DFT results

Hf2SnZrSe8 (P3m1, no. 156) by r2SCAN+rVV10 => unit cell volume (Z = 1) 307.3 Å³
Ti2SeS (Imm2, no. 44) by PET-MAD-S 1.6 (machine-learned potential) => unit cell volume 128.0 Å³, number of formula units Z 2, volume per atom 16.00 Å³
InPO2 (R-3m, no. 166) by PBEsol => unit cell volume (hexagonal axes) 165.4 Å³, number of atoms in the cell 12, volume per atom 13.78 Å³
Ba2CdGa7 (P-4m2, no. 115) by r2SCAN => unit cell volume (10 atoms) 230.1 Å³
ordered Sn0.5Si0.5O2 (C2, no. 5) by PBEsol => unit cell volume 435.5 Å³, number of atoms in the cell 24
Ba2PdCuP2 (P-6m2, no. 187) by PET-OMat-S (machine-learned potential) => unit cell volume (Z = 1) 145.9 Å³
Sr2CN2Cl2 (C2/m, no. 12) by PET-OMat-S (machine-learned potential) => unit cell volume (14 atoms) 304.2 Å³, volume per atom 21.73 Å³
Ag16Ga8AlB7Se32 (I-4, no. 82) by HSE06 => unit cell volume (Z = 2) 2868 Å³, volume per atom 22.41 Å³
TaWS2Te2 (P3m1, no. 156) by rev-vdW-DF2 => unit cell volume (12 atoms) 262.2 Å³
ZrSiO4 (C2, no. 5) by PBE => unit cell volume (Z = 4) 569.3 Å³
La2GeI2 (C2/m) by r2SCAN+D3(BJ) => unit cell volume 375.5 Å³, number of formula units Z 2
Cr3BeP2 (Pmc2_1, no. 26) by r2SCAN => unit cell volume (12 atoms) 144.0 Å³, volume per atom 12.00 Å³
MgAl2S4 (R-3m, no. 166) by r2SCAN => unit cell volume (hexagonal axes, Z = 3) 442.7 Å³
L12 Pt3Sn (Pm-3m) by HSE06 => unit cell volume (4 atoms) 64.68 Å³
Mo5Ge3C (P6_3/mcm, no. 193) by r2SCAN => unit cell volume (Z = 2) 252.4 Å³, volume per atom 14.02 Å³
Li6CaCd2O6 (R-3, no. 148) by r2SCAN => unit cell volume (hexagonal axes) 458.1 Å³, number of formula units Z 3